Rb2Tl2SnBr6 (C2/m)
functional: r2SCAN+rVV10
[101] hole mass: 0.69 mₑ
effective hole mass parallel to b: 11 mₑ
effective mass of holes in a direction inclined at 6° to [10−1]: 39 mₑ

zincblende AlAs, O_{As}–Si_{Al} complex
functional: r2SCAN meta-GGA
binding energy (positive means attraction) for (O_{As}–Si_{Al})^{2+} formed from O_{As}^{1+} + Si_{Al}^{1+}: -0.76 eV
binding energy (positive means attraction) for (O_{As}–Si_{Al})^{1+} formed from O_{As}^{0} + Si_{Al}^{1+}: 0.43 eV
binding energy (positive means attraction) for (O_{As}–Si_{Al})^{0} formed from O_{As}^{1-} + Si_{Al}^{1+}: 1.18 eV

MgSb (Pnma), Sb-121 Mossbauer data
functional: r2SCAN+rVV10
antimony isomer shift referenced to InSb: -0.24 mm/s
quadrupole coupling eQV_zz at the Sb site: -17.17 mm/s
electric field gradient V_zz at Sb: 39.2 ×10²¹ V/m²
quadrupole asymmetry parameter for antimony: 0.26

ZnGaAlSe4 (I-4), holes
functional: HSE06 + spin-orbit coupling
max. power factor/τ (Seebeck magnitude ≥ 100 μV/K, T = 300 K): 11 ×10¹⁰ W/(m K² s)

TaPt7 (C2/m)
functional: r2SCAN meta-GGA
elastic tensor component C44: 125 GPa
elastic tensor component C55: 76.2 GPa
elastic tensor component C66: 134 GPa
elastic tensor component C15: -7.1 GPa
elastic tensor component C25: -0.9 GPa
elastic tensor component C35: 19.1 GPa

RuO4 (C2/c), under uniaxial strain of -0.75% in the [100] direction
functional: r2SCAN+D3(BJ)
a-axis lattice constant: 9.075 Å
lattice constant b: 4.313 Å
c lattice constant: 8.275 Å
volumetric mass density: 3.783 g/cm³
mean nearest-neighbor separation: 1.688 Å
shortest Ru nearest-neighbour distance: 1.688 Å
observed: unstrained RuO4 (monoclinic, C2/c): density 3.29 g/cm³ (298 K)

Ba3Ta2VO9 (P-3m1), at a temperature of 300 K
functional: r2SCAN+U
force from third-order IFCs as % of that from second-order IFCs at classical thermal displacements: 14
% of heat-carrying phonon scattering from 4ph processes: 5
percentage of lattice thermal conductivity from wave-like tunnelling: 5

Mg3In2Sn (Cmmm)
functional: r2SCAN meta-GGA
spectral width of the hyperbolic regime: 0.00 eV
average interband dielectric loss factor ε″ over the 800–2500 nm band: 52

BaZr2Ir3PtAl2 (P4/nmm)
functional: r2SCAN meta-GGA
ΔE_f: -0.9 eV per atom

tetragonal MgF2(101)/monoclinic SrGa4O7(100)
functional: r2SCAN+rVV10
work of separation (WoS): 1.53 J/m2
d_min (film–substrate): 1.88 Å
interface dipole: -0.810 eV

FeNiGe (P21/m)
functional: r2SCAN meta-GGA
mean atomic volume: 12 Å³ per atom

Bi2(SeO3)2(SeO4) (C2/c), (100)-oriented surface, top layer O, then O and Bi, from the bulk band edges
functional: HSE06 hybrid DFT
surface ionization energy: 8.0 eV

ZnInGa4 (C2/m)
functional: r2SCAN meta-GGA
orbital-resolved DOS at E_F for Zn 3d (eV⁻¹ per Zn atom): 0.012
orbital-resolved DOS at E_F for In 5s (eV⁻¹ per In atom): 0.12
orbital-resolved DOS at E_F for In 5p (eV⁻¹ per In atom): 0.25
orbital-resolved DOS at E_F for Ga 4s (eV⁻¹ per Ga atom): 0.092
orbital-resolved DOS at E_F for Ga 4p (eV⁻¹ per Ga atom): 0.31

ErSi2 (P6/mmm)
functional: r2SCAN meta-GGA
unscreened Drude plasma energy: 7.24 eV
minimum unscreened ħω_p over polarizations: 5.62 eV
lowest volume plasmon energy E_p: 16.25 eV
plasmonic FOM (−Re ε/Im ε) at 633 nm: 0.78
solar absorptance α_s (opaque): 30 %
fraction of daylight transmitted by a 10-nm-thick film: 19 %

Rb2SiH2F4 (C2/m)
functional: r2SCAN shifted to the HSE06 gap
refractive index n for 589 nm light polarised at 21° to the c axis: 1.47
b-axis refractive index at 589 nm: 1.48
refractive index at 589 nm in a direction 18° from the a axis: 1.50

K2Cd(CO3)2 (R-3m)
functional: optB86b-vdW
volumetric mass density: 3.52 g/cm³
energy relative to competing phases: 6 meV atom⁻¹

HfVB2 (Amm2)
functional: r2SCAN meta-GGA
ΔE_f: -0.8 eV per atom

Tl2MoO4 (C2)
functional: r2SCAN meta-GGA
ΔE_f: -1.7 eV per atom

ReIr2 (Cmcm)
functional: r2SCAN meta-GGA
plasma frequency: 5.93 eV
root-mean-square Fermi velocity: 6.15 ×10⁵ m/s
figure of merit ρ_0λ: 9.17 ×10⁻¹⁶ Ω m²
minimum plasma energy ħω_p: 3.97 eV
highest plasma frequency ω_p in any direction: 7.53 eV
ρ_0λ along the best axis: 6.12 ×10⁻¹⁶ Ω m²

(100) Fe3Pt4Ni2 surface (C2/m), slab thickness = 3.9 Å
functional: HSE06 hybrid DFT
computed bandgap: 0.0 eV

Sr2PtGe (P21/m)
functional: r2SCAN meta-GGA
resistivity–mean free path product along the worst axis: 193 ×10⁻¹⁶ Ω m²

rhombohedral BiFeO3 (R3c), -1% biaxial strain in the (10-10) plane
functional: DSH
computed minimum direct band gap: 4.365 eV
maximum atom-resolved spin moment: 4.331 μB
observed: unstrained BiFeO3 (perovskite, R3c): ordered moment 3.7 μB (for Fe, neutron diffraction)

Li4ErY3Se8 (R-3m)
functional: r2SCAN meta-GGA
in-plane electron effective mass m*_ab: 0.47 mₑ
conduction-band effective mass along c: 0.60 mₑ

film of cubic ZnSe(110) on tetragonal CuInS2(110)
functional: r2SCAN+rVV10 with HSE06 band edges
valence band step from CuInS2 to ZnSe: -0.362 eV
conduction band step from CuInS2 to ZnSe: 0.791 eV

beta-Ga2O3, Be_{Ga}–Zr_{Ga} complex
functional: r2SCAN meta-GGA
binding energy (positive means attraction) for (Be_{Ga}–Zr_{Ga})^{1+} formed from Be_{Ga}^{0} + Zr_{Ga}^{1+}: 0.24 eV
binding energy (positive means attraction) for (Be_{Ga}–Zr_{Ga})^{0} formed from Be_{Ga}^{1-} + Zr_{Ga}^{1+}: 0.65 eV

VNb2MoSi4 (Pmmm), under 12 GPa pressure
functional: vdW-DF-cx
DOS within ~0.2 eV of E_F: 0.606 states/eV per atom

Be2B2O5 (Pbcn)
functional: r2SCAN meta-GGA
mean atomic volume: 7 Å³ per atom

FeCo6Zn (P-6m2)
functional: r2SCAN + spin-orbit coupling
magnetocrystalline anisotropy constant: 1.84 MJ/m³
E_MAE: 0.15 meV per magnetic atom
anisotropy field: 2.7 T
magnetic hardness parameter κ: 0.88
theoretical (BH)_max: 592 kJ/m³
spin magnetisation: 1.73 T

AgCd2InSe4 (I-42m)
functional: r2SCAN meta-GGA
remark: without LO-TO splitting
highest phonon wavenumber at q = 0 (without LO–TO splitting): 204 cm-1

KBa7Bi3Se3 (R3)
functional: r2SCAN meta-GGA
ε_∞ (r2SCAN): 7.97

Co2NiZnC (P4/mmm)
functional: r2SCAN meta-GGA
density of states at the Fermi level: 0.16 per eV per atom

AgTeF6 (Fm-3m)
functional: r2SCAN meta-GGA
DOS within ~0.2 eV of E_F: 0.176 states/eV per atom